formula & space group & system & theory & result \\
\hline
Pd3USe4 & Pm-3n & - & r²SCAN & formation energy per atom -0.82 eV per atom \\
orthorhombic KNaSe & Pnma & - & r²SCAN+rVV10 & 11 component of the elastic stiffness tensor in Voigt notation 43.4 GPa; 12 component of the elastic stiffness tensor in Voigt notation 15.5 GPa; 13 component of the elastic stiffness tensor in Voigt notation 13.4 GPa; 22 component of the elastic stiffness tensor in Voigt notation 47.7 GPa; 23 component of the elastic stiffness tensor in Voigt notation 21.6 GPa; 33 component of the elastic stiffness tensor in Voigt notation 36.5 GPa \\
cubic Sr$_4$P & Pm$\bar{3}$m & - & r²SCAN+rVV10 & wavelength of the dip in reflectivity 630 nm; reflectance at the dip 29 % \\
orthorhombic Mg$_5$Rh$_6$Ga & Immm & - & r²SCAN & 44 component of the elastic stiffness tensor in Voigt notation 83.4 GPa; 55 component of the elastic stiffness tensor in Voigt notation 60.4 GPa; 66 component of the elastic stiffness tensor in Voigt notation 81.8 GPa \\
olivine-type Mg$_2$GeS$_4$ & - & Fe-on-Mg substitution (Fe$_{Mg}$), position 4a, x/a = 0, y/b = 0, z/c = 0 & HSE & (1+/0) charge transition level above the VBM 0.79 eV; (1+/0) charge transition level below the CBM 2.70 eV; (0/1-) charge transition level above the VBM 3.46 eV; (0/1-) charge transition level below the CBM 0.04 eV \\
trigonal Cs$_3$Mg$_2$PuBr$_9$ & P$\bar{3}$m1 & - & r²SCAN+U & V$_{zz}$ at the Mg nucleus 0.049 ×10²¹ V/m²; Mg quadrupolar asymmetry parameter η$_Q$ 0.15; magnitude of C$_Q$(Mg) 0.238 MHz; highest-frequency Mg NQR line 0.071 MHz \\
orthorhombic Cu$_8$Ge$_2$Si & Immm & - & r²SCAN & 450 nm reflectance 46 %; 550 nm reflectance 45 %; 633 nm reflectance 54 %; 650 nm reflectance 61 % \\
orthorhombic Zr$_2$Ni$_3$As$_3$ & Pnma & - & r²SCAN & ⟨V$_{Bader}$⟩(Zr) 14.0 Å3; ⟨V$_{Bader}$⟩(Ni) 12.1 Å3; ⟨V$_{Bader}$⟩(As) 19.5 Å3 \\